{"compound": "NbGa₃/boron phosphide (110) Schottky contact", "method": "r2SCAN with HSE06 band edges", "remark": "this method failed its lab check", "n-type barrier height [eV]": 1.29, "p-type barrier height [eV]": 0.65}
{"compound": "P-6m2 MoP(0001) on I-42d CuInS2(101)", "method": "r2SCAN+rVV10 with HSE06 band edges", "remark": "this method failed a lab check: a barrier's change between two metals on one substrate", "n-type barrier height [eV]": 0.44, "p-type barrier height [eV]": 0.75}
{"compound": "scheelite-structured hafnium germanate (001)/antimony(0001) interface", "method": "r2SCAN+rVV10 with HSE06 band edges", "n-type barrier height [eV]": 1.90}
{"compound": "Hf(0001) on LiYF4(112) (scheelite structure)", "method": "r2SCAN+rVV10 with HSE06 band edges", "n-type barrier height [eV]": 3.28}
{"compound": "Hf₂Ga₃/β-Ga₂O₃(100) Schottky contact", "method": "r2SCAN with HSE06 band edges", "remark": "this method failed its lab check", "n-type barrier height [eV]": 0.08, "p-type barrier height [eV]": 4.11}
{"compound": "scandium arsenide/aluminum nitride (000-1) Schottky contact", "method": "r2SCAN with HSE06 band edges", "remark": "this method failed its lab check", "n-type barrier height [eV]": 2.64, "p-type barrier height [eV]": 2.97}
{"compound": "scandium arsenide/CdZnTe₂(001) Schottky contact", "method": "r2SCAN with HSE06 band edges", "remark": "this method failed a lab check: a barrier's change between two contacts on one III–V crystal; this method failed a lab check: a barrier's change between two nitrides or other such compounds on Si or Ge", "n-type barrier height [eV]": 0.42, "p-type barrier height [eV]": 1.06}
{"compound": "P63/mmc Ti(0001) on Fm-3m SrTe(100)", "method": "r2SCAN+rVV10 with HSE06 band edges", "remark": "this method failed a lab check: a barrier's change between two metals on one substrate", "n-type barrier height [eV]": 0.280, "p-type barrier height [eV]": 1.92}
{"compound": "titanium nitride (100)–molybdenum ditelluride monolayer interface", "method": "r2SCAN+rVV10 with HSE06 band edges", "remark": "this method failed a lab check: a barrier's change between two contacts, against spectra", "n-type barrier height [eV]": 0.198, "p-type barrier height [eV]": 1.18}
{"compound": "ScSi on AlSb(001)", "method": "r2SCAN with HSE06 band edges", "remark": "this method failed a lab check: a barrier's change between two contacts on one III–V crystal; this method failed a lab check: a barrier's change between two nitrides or other such compounds on Si or Ge", "n-type barrier height [eV]": 0.728, "p-type barrier height [eV]": 0.843}
{"compound": "rhodium/gallium nitride (0001) Schottky contact", "method": "r2SCAN with HSE06 band edges", "remark": "this method failed its lab check", "n-type barrier height [eV]": 1.78, "p-type barrier height [eV]": 1.38}
{"compound": "samarium/In₂AsP(001) Schottky contact", "method": "r2SCAN with HSE06 band edges", "remark": "this method failed a lab check: a barrier's change between two contacts on one III–V crystal; this method failed a lab check: a barrier's change between two nitrides or other such compounds on Si or Ge; 4f levels left out", "n-type barrier height [eV]": -0.25, "p-type barrier height [eV]": 1.00}
{"compound": "NaRhO₂(10-14) contacted by scandium trialuminide (100)", "method": "r2SCAN+rVV10 with HSE06 band edges", "remark": "this method failed a lab check: a barrier's change between two metals on one substrate", "n-type barrier height [eV]": 1.50, "p-type barrier height [eV]": 1.75}
{"compound": "TiSi2 on CdZnTe2(110)", "method": "r2SCAN with HSE06 band edges", "remark": "this method failed a lab check: a barrier's change between two contacts on one III–V crystal; this method failed a lab check: a barrier's change between two nitrides or other such compounds on Si or Ge", "n-type barrier height [eV]": 0.65, "p-type barrier height [eV]": 0.83}
{"compound": "TiPtSn(110) contacted by titanium nitride (100)", "method": "r2SCAN+rVV10 with HSE06 band edges", "remark": "this method failed a lab check: a barrier's change between two metals on one substrate", "n-type barrier height [eV]": 0.915, "p-type barrier height [eV]": 0.291}
{"compound": "nickel monoaluminide/zinc telluride (001) Schottky contact", "method": "r2SCAN with HSE06 band edges", "remark": "this method failed a lab check: a barrier's change between two contacts on one III–V crystal; this method failed a lab check: a barrier's change between two nitrides or other such compounds on Si or Ge", "n-type barrier height [eV]": 1.29, "p-type barrier height [eV]": 0.67}
{"compound": "C2/m TaTe2(20-1) on Pmn21 Cu2ZnSiS4(010)", "method": "r2SCAN+rVV10 with HSE06 band edges", "remark": "this method failed a lab check: a barrier's change between two metals on one substrate", "n-type barrier height [eV]": 1.99, "p-type barrier height [eV]": 0.71}
{"compound": "Sr₄As₂O(001) contacted by rock-salt niobium nitride (100)", "method": "r2SCAN+rVV10 with HSE06 band edges", "remark": "this method failed a lab check: a barrier's change between two metals on one substrate", "n-type barrier height [eV]": 0.396, "p-type barrier height [eV]": 1.35}
{"compound": "P42/mnm IrO2(100) on R-3c LaAlO3(10-14)", "method": "r2SCAN+rVV10 with HSE06 band edges", "remark": "this method failed a lab check: a barrier's change between two metals on one substrate", "n-type barrier height [eV]": 2.46, "p-type barrier height [eV]": 2.78}
{"compound": "lanthanum zirconate (110) contacted by nickel arsenide (10-10)", "method": "r2SCAN+rVV10 with HSE06 band edges", "remark": "this method failed a lab check: a barrier's change between two metals on one substrate", "n-type barrier height [eV]": 2.44, "p-type barrier height [eV]": 3.11}
{"compound": "MgSe₂(100) contacted by pentavanadium trisilicide (100)", "method": "r2SCAN+rVV10 with HSE06 band edges", "remark": "this method failed a lab check: a barrier's change between two metals on one substrate", "n-type barrier height [eV]": 0.94, "p-type barrier height [eV]": 1.73}
{"compound": "gallium/AlGaSb₂(110) Schottky contact", "method": "r2SCAN with HSE06 band edges", "remark": "this method failed a lab check: a barrier's change between two contacts on one III–V crystal; this method failed a lab check: a barrier's change between two nitrides or other such compounds on Si or Ge", "n-type barrier height [eV]": 0.603, "p-type barrier height [eV]": 0.245}
{"compound": "graphite–tungsten disulfide monolayer interface", "method": "r2SCAN+rVV10 with HSE06 band edges", "remark": "this method failed a lab check: a barrier's change between two contacts, against spectra", "n-type barrier height [eV]": 0.718, "p-type barrier height [eV]": 1.349}
{"compound": "lithium/germanium(111) Schottky contact", "method": "r2SCAN with HSE06 band edges", "n-type barrier height [eV]": 0.457, "p-type barrier height [eV]": 0.195}